Calculated properties

Formula  Symmetry  System  measured  Theory  Electronic specific heat coefficient [mJ/(mol K²)]
BaSrCuO3  Pmmm  1 + 1 superlattice  -  PBEsol+DMFT  3.378
Hf2Ru6C  Fm-3m  -  -  PBEsol+DMFT  17.703
Cr2GaC  R-3m  -  Cr2GaC (Cr2AlC type, P63/mmc): Sommerfeld coefficient 20.248 mJ/(mol K²) (specific heat)  PBEsol+DMFT  18.588
CsCl-type RhIn  -  -  -  PBEsol+DMFT  4.454
NbVAu2  P4/mmm  +1.5% biaxial strain in the (110) plane  -  PBEsol+DMFT  16.848
NiTlSe  C2/m  -  -  PBEsol+DMFT  2.625
Fe4RuCoAl6  Cmmm  -  -  PBEsol+DMFT  80.75
Co2WGe2  Fmmm  -  -  PBEsol+DMFT  12.705
PrRuSi  P4/nmm  on the lattice of PrCoSi  -  PBEsol+DMFT  5.589
PbRuO3  Pnma  at 6 GPa  -  PBEsol+DMFT  18.750
Ba2TiS2Te2  I4/mmm  -  -  PBEsol+DMFT  2.205
PtNi7  Cmmm  +2.4% biaxial strain in the (001) plane  -  PBEsol+DMFT  131.28
AgCo7  P-6m2  -  -  PBEsol+DMFT  202.32
Rh  P63/mmc  +1% biaxial strain in the (0001) plane  unstrained Rh (Fm-3m): Sommerfeld coefficient 4.85 mJ/(mol K²) (from heat capacity above 10 K)  PBEsol+DMFT  4.130
HfCrN  P4/nmm  +2% uniaxial strain along [001], other dimensions held  -  PBEsol+DMFT  4.836
Zr3MoCN3  P4/mmm  -  -  PBEsol+DMFT  10.104
Ti4TaAl5  P4/mmm  -  -  PBEsol+DMFT  25.53
Co3Al2  P4/mmm  -  -  PBEsol+DMFT  36.505
fluorite-type CoSi2  Fm-3m  -  Sommerfeld coefficient 3.69 mJ/(mol K²) (low-temperature specific heat)  PBEsol+DMFT  2.553
hexagonal close-packed Ti  -  +1.5% biaxial strain in the (10-10) plane, other dimensions held  unstrained Ti (P63/mmc): Sommerfeld coefficient 3.4 mJ/(mol K²) (low-temperature calorimetry)  PBEsol+DMFT  2.725
VSnS2Se2  P-3m1  -1% biaxial strain in the (0001) plane  -  PBEsol+DMFT  23.352
Pd9Ni2Au  P4/mmm  -  -  PBEsol+DMFT  48.20
NbMoIr2Co4  Pm  1 + 1 superlattice  -  PBEsol+DMFT  23.752
ReMoB4  Cm  -  -  PBEsol+DMFT  3.408
NbTaInC  P-3m1  -  -  PBEsol+DMFT  4.000
CdCo2P2  I4/mmm  -0.75% biaxial strain in the (100) plane  -  PBEsol+DMFT  12.265
HfZr2Au2NiAl3  Amm2  -  -  PBEsol+DMFT  8.100
VCuO2  P63/mmc  -  -  PBEsol+DMFT  13.956
Mn3Co  P63/mmc  at 2 GPa  -  PBEsol+DMFT  19.704
AlCo3Pt2  P2/m  on the lattice of FeCo3Pt2  -  PBEsol+DMFT  32.928
WVO4  I41md  +1.5% uniaxial strain along [100]  -  PBEsol+DMFT  11.118
CoNi4  I4/m  -  -  PBEsol+DMFT  128.40